[r²SCAN+SOC] Sr4Bi6O19 (I23) (remark: The undoped crystal's own electrons and holes change the coefficient by 10 μV/K or more up to 10¹⁹ per cm³ at 600 K and up to 10²⁰ at 900 K, and the second set's often at heavier doping and lower temperature too. Those values, of which some even have their sign reversed, hang on the gap, and on giving electrons and holes the same relaxation time. r2SCAN usually makes a gap too narrow. HSE06 gives these bands a gap of 1.57 eV; The holes are so heavy that they may hop rather than move in bands, which the calculation assumes): undoped Seebeck coefficient (600 K) = -566 μV/K, undoped Seebeck coefficient (900 K) = -386 μV/K
[r²SCAN+SOC] Ge2SeS (Pmc2_1) (remark: The undoped crystal's own electrons and holes change the coefficient by 10 μV/K or more up to 10¹⁸ per cm³ at 900 K, and the second set's often at heavier doping and lower temperature too. Those values hang on the gap, and on giving electrons and holes the same relaxation time. r2SCAN usually makes a gap too narrow. HSE06 gives these bands a gap of 1.51 eV): undoped Seebeck coefficient (b, 600 K) = -504 μV/K, undoped Seebeck coefficient (b, 900 K) = -406 μV/K, undoped Seebeck coefficient (c, 600 K) = -747 μV/K, undoped Seebeck coefficient (c, 900 K) = -509 μV/K
[r²SCAN+SOC] stannite CZGSe (I-42m) (remark: The undoped crystal's own electrons and holes change the coefficient by 10 μV/K or more up to 10¹⁹ per cm³ at 300 K, up to 10²⁰ at 600 K and up to 10²⁰ at 900 K, and the second set's often at heavier doping and lower temperature too. Those values, of which some even have their sign reversed, hang on the gap, and on giving electrons and holes the same relaxation time. r2SCAN usually makes a gap too narrow. HSE06 gives these bands a gap of 0.73 eV): undoped Seebeck coefficient (a, 300 K) = -106 μV/K, undoped Seebeck coefficient (a, 600 K) = -95 μV/K, undoped Seebeck coefficient (a, 900 K) = -83 μV/K, undoped Seebeck coefficient (c, 300 K) = -112 μV/K, undoped Seebeck coefficient (c, 600 K) = -88 μV/K, undoped Seebeck coefficient (c, 900 K) = -49 μV/K
[HSE06+SOC] Bi2Te2Se (P21/m): undoped Seebeck coefficient (best conducting, 300 K) = -214 μV/K, undoped Seebeck coefficient (best conducting, 600 K) = -213 μV/K, undoped Seebeck coefficient (best conducting, 900 K) = -214 μV/K, undoped Seebeck coefficient (second, 300 K) = -168 μV/K, undoped Seebeck coefficient (second, 900 K) = 23 μV/K